Computed values

ScPdAs (P-62m) by r²SCAN -> Fermi-level density of states 0.13 per eV per atom
Sc8Al2Sn (C2/m) by r²SCAN -> Fermi-level density of states 0.60 per eV per atom
TmCoGe2 (Cmcm) by r²SCAN -> Fermi-level density of states 0.41 per eV per atom
Zr3PtC (Imma) by r²SCAN -> Fermi-level density of states 0.35 per eV per atom
LiCaGe2 (Pnma) by r²SCAN -> Fermi-level density of states 0.33 per eV per atom
Fe2RuIr6 (P-1) by r²SCAN -> Fermi-level density of states 0.96 per eV per atom
TlCr2HfO8 (P2/c) by r²SCAN+U -> Fermi-level density of states 0.075 per eV per atom
ScHf3Zr2 (P-62m) by r²SCAN -> Fermi-level density of states 0.61 per eV per atom
Sr2CoPdIn4 (Amm2) by r²SCAN -> Fermi-level density of states 0.44 per eV per atom
Dy2Mn3Cu9P7 (P-6) by r²SCAN -> Fermi-level density of states 0.065 per eV per atom
W3Mo3Al2 (R32) by r²SCAN -> Fermi-level density of states 0.44 per eV per atom
MgNiRuGe (F-43m) by r²SCAN -> Fermi-level density of states 0.45 per eV per atom
Y2Sn5 (Pmmn) by r²SCAN -> Fermi-level density of states 0.37 per eV per atom
tin monophosphide (I4mm) by r²SCAN -> Fermi-level density of states 0.24 per eV per atom
HoFe6Ga6 (Immm) by r²SCAN -> Fermi-level density of states 0.40 per eV per atom
LaCo3Si7 (R-3c) by r²SCAN -> Fermi-level density of states 0.17 per eV per atom